Calculated properties

Formula; Symmetry; Case; Method; Remark; Valence band maximum below the vacuum level [eV]; expt.
VMgLa₂O₆; R3̄; (112̄0) facet, outermost layer O, subsurface O and O, from the bulk band edges; HSE06 hybrid DFT; -; 6.07; -
SCBO; I4/mcm; (112) facet, outermost layer O (out of 3 O), subsurface B, 2 O, Cu, 2 O (out of 3 O) and Sr₂Cu₂B₂O₂, from the bulk band edges; HSE06 hybrid DFT; -; 6.72; -
ordered Cu₃Ta₀.₅Nb₀.₅S₄; P4̄m2; (001) facet, outermost layer half a layer of Cu, subsurface 4 S, from the bulk band edges; HSE06 hybrid DFT; -; 5.25; -
IGZO; R3m; (112̄0) facet, 8.3 Å thick film; DFT (PBEsol); -; 6.11; -
SnBi₂Te₄; R3̄m; (101̄7) facet, outermost layer half a layer of Bi₂SnTe₂, subsurface Te, from the bulk band edges; HSE06 hybrid DFT; -; 4.86; -
BiCsGeS₄; P2₁/c; (010) facet, outermost layer half a layer of S, subsurface half a layer of S, S, Bi, Ge, Cs₂S₂, Ge, Bi, S and 2 S, from the bulk band edges; HSE06 hybrid DFT; -; 6.36; -
titanium(IV) carbonate; P2₁/c; (011) facet, outermost layer O (out of CO), subsurface C (out of CO) and O, from the bulk band edges; HSE06 hybrid DFT; -; 9.80; -
YScS3; Pnma; (121) surface, ending in S over 2 S, S and S, from the bulk band edges; HSE06 hybrid DFT; -; 6.67; -
Li2CuO2; Immm; (101) surface, ending in half a plane of Cu over Li, from the bulk band edges; HSE06 hybrid DFT; -; 6.01; -
Fe₃Sr₂O₃Se₂; Pbam; (100) facet, outermost layer O, subsurface Fe and SrSe, from the bulk band edges; r2SCAN meta-GGA; -; 3.85; -
Ba5Bi3; P63/mcm; (10-11) surface, ending in half a plane of Ba over Bi, Ba, BaBi, Ba, Bi, 2 Ba and Bi, from the bulk band edges; r²SCAN+rVV10; -; 2.88; -
Cu₂CaF₉; P321; (011̄2) facet, outermost layer CuF₂, subsurface F, from the bulk band edges; HSE06 hybrid DFT; The electron affinity lies outside the usual range, so it may be wrong; 10.07; -
BiCrO4F; C2/m; (001) surface, ending in O over CrO, from the bulk band edges; r2SCAN meta-GGA; -; 8.59; -
FeBaTeO₆; C2; (001) facet, outermost layer half a layer of Ba, subsurface O, from the bulk band edges; HSE06 hybrid DFT; -; 4.40; -
RuInBa₂O₆; P3̄m1; (101̄0) facet, outermost layer BaO (out of Ba₂InRuO), subsurface 2 O, BaInRu (out of Ba₂InRuO) and O, from the bulk band edges; HSE06 hybrid DFT; -; 4.71; -
Rb2PtI6; Fm-3m; (111) surface, ending in RbI3 over Pt, from the bulk band edges; HSE06 hybrid DFT; -; 5.95; -
In2SbAs; P212121; (100) surface; r²SCAN+rVV10; -; 5.15; -
rubidium magnesium chloride; P6₃/mmc; (101̄1) facet, outermost layer RbCl₂ (out of RbCl₃), subsurface RbCl, from the bulk band edges; r²SCAN+rVV10; -; 6.87; -
NaCl-type cesium bromide; -; (100) facet; r²SCAN+rVV10; -; 5.95; CsBr (Pm-3m): surface ionisation energy 7.29 eV (photoelectric threshold)
Cu2HgSiSe2S2; C2; (100) surface, ending in half a plane of Cu over Se, from the bulk band edges; HSE06 hybrid DFT; -; 5.33; -
tricalcium aluminate; I4/mmm; (103) facet, outermost layer 2 O, subsurface Al and Ca, from the bulk band edges; r2SCAN meta-GGA; -; 4.54; -
rhodium vanadate; Cmcm; (112) facet, outermost layer 2 O, subsurface O, from the bulk band edges; HSE06 hybrid DFT; -; 7.46; -
Er₂Li₂B₂SeO₁₀; P2₁/c; (100) facet; r2SCAN meta-GGA; 4f levels left out; 6.49; -
Al₂Ba₃P₄; Pnma; (101) facet, outermost layer 2 Ba, subsurface Ba, from the bulk band edges; r²SCAN+rVV10; -; 2.92; -